Task: estimate the DFT-PBEsol result for the (010) surface of Y6AsSe5 in C2/m (18.1 Å film).
Answer: specific surface energy 0.95 J m⁻²

Task: estimate the r2SCAN+rVV10 result for the (111) facet of monoclinic SrSbAs2 in C2/m, no. 12.
Answer: specific surface energy 0.60 J m⁻²

Q: What does r2SCAN+D3(BJ)-ATM give for the (110) facet of orthorhombic SrCd2 intermetallic in Imma, no. 74 (4.3 Å film)?
A: The specific surface energy is 0.80 J m⁻².

Q: What does DFT (r2SCAN) give for the (001) facet of tetragonal Ta5Al3 intermetallic in P-4m2, no. 115?
A: The specific surface energy is 2.21 J m⁻².

Q: What does DFT (r2SCAN) give for the (01-1) facet of triclinic calcium manganese cobalt phosphide (Ca8Mn15CoP16) in P1, no. 1 (remark: may be polar)?
A: The specific surface energy is 1.28 J m⁻².

Task: estimate the HSEsol result for the (111) surface of Cs2CeI6 in Fm-3m (13.6 Å film) (remark: doubtful: it includes the strain energy of another functional's geometry).
Answer: specific surface energy 0.05 J m⁻²

Task: estimate the DFT (r2SCAN) result for the (010) facet of monoclinic actinium vanadium oxide (AcVO3) in C2/c, no. 15.
Answer: specific surface energy 1.35 J m⁻²

Task: estimate the DFT (r2SCAN) result for the (100) surface of NbPtSi in Pnma (ending in Nb over Pt).
Answer: specific surface energy 2.44 J m⁻²

Task: estimate the DFT (r2SCAN) result for the (10-17) surface of TlLaSn3Se5 in R3m (remark: perhaps lowered by a distortion).
Answer: specific surface energy 0.27 J m⁻²

Task: estimate the DFT (r2SCAN) result for the (103) facet of tetragonal Mg6GeSb in P4/nmm, no. 129.
Answer: specific surface energy 0.62 J m⁻²

Task: estimate the DFT (r2SCAN) result for the (102) facet of tetragonal indium gallium aluminum phosphide (In2GaAlP4) in I-42m, no. 121.
Answer: specific surface energy 0.81 J m⁻²

Task: estimate the r2SCAN+rVV10 result for the (100) facet of tetragonal Cd2SnSiAs4 in I-4, no. 82.
Answer: specific surface energy 0.85 J m⁻²

Task: estimate the DFT (r2SCAN) result for the (101) facet of tetragonal Li3Zn4AsS8 in P-4, no. 81.
Answer: specific surface energy 0.52 J m⁻²

Task: estimate the r2SCAN+rVV10 result for the (100) surface of Ca3PI3 in I4132 (ending in Ca over CaPI3).
Answer: specific surface energy 0.40 J m⁻²

Q: What does DFT (r2SCAN) give for the (110) facet of tetragonal Nb3Sb2Te5 in P4_2/mnm, no. 136 (remark: may be polar)?
A: The specific surface energy is 0.83 J m⁻².

Task: estimate the DFT (r2SCAN) result for the (10-12) facet of hexagonal Mn3SiB in P-6m2, no. 187.
Answer: specific surface energy 1.79 J m⁻²

Task: estimate the DFT (r2SCAN) result for the (201) facet of L10 FeNi in P4/mmm, no. 123.
Answer: specific surface energy 2.56 J m⁻²

Task: estimate the DFT (r2SCAN) result for the (10-1) facet of monoclinic Ca4SiN4 in P2_1/c, no. 14 (Ca termination above Ca and 2 N).
Answer: specific surface energy 1.38 J m⁻²

Q: What does DFT-PBEsol give for the (110) facet of tetragonal TiTa2Re2 intermetallic in I4/mmm, no. 139?
A: The specific surface energy is 3.12 J m⁻².

Task: estimate the DFT (r2SCAN) result for the (10-1) facet of double perovskite Sr2CaReO6 (O termination above O).
Answer: specific surface energy 1.19 J m⁻²

Q: What does DFT (r2SCAN) give for the (100) surface of SrLaRh4 in F-43m (ending in half a plane of La over 2 Rh)?
A: The specific surface energy is 1.45 J m⁻².

Task: estimate the DFT (r2SCAN) result for the (10-10) facet of hexagonal manganese platinum germanide (MnPtGe) in P-62m, no. 189.
Answer: specific surface energy 1.41 J m⁻²

Task: estimate the r2SCAN+U result for the (11-20) facet of trigonal indium gallium vanadium fluoride (InGaVF6) in P312, no. 149 (F termination above F, F and InGaV).
Answer: specific surface energy 0.51 J m⁻²

Task: estimate the r2SCAN+rVV10 result for the (11-20) facet of rhombohedral HgGa4Sb4Te in R3m, no. 160 (HgGa4Sb4Te termination above HgGa4Sb4Te).
Answer: specific surface energy 0.57 J m⁻²